Simulation summary

## Sr2CaAu4Zn3 (P-4m2, #115)
r²SCAN results
bare plasma frequency ωpl: 4.10 eV
Fermi-surface rms average of vF: 5.53 ×10⁵ m/s
bulk resistivity × electron mean free path: 17.6 ×10⁻¹⁶ Ω m²
lowest Drude plasma frequency: 3.46 eV
max. plasma freq.: 4.39 eV
product of resistivity and electron mean free path along the most favourable axis: 15.4 ×10⁻¹⁶ Ω m²

## BaAu2 (P6/mmm, #191), electron transport
HSE06 + SOC results
Seebeck coefficient (1e+18 cm⁻³ doping, 300 K): -6 μV K⁻¹
Seebeck coefficient (1e+19 cm⁻³ doping, 300 K): -6 μV K⁻¹
Seebeck coefficient (1e+20 cm⁻³ doping, 300 K): -6 μV K⁻¹
Seebeck coefficient (1e+21 cm⁻³ doping, 300 K): -7 μV K⁻¹

## TiP2S6 (Fdd2), (111) surface
r²SCAN results
remark: may be polar
surface energy per unit area: 0.2 J/m²

## half-Heusler MgPtSb (F-43m, #216)
r²SCAN results
formation energy from the elements: -0.8 eV atom⁻¹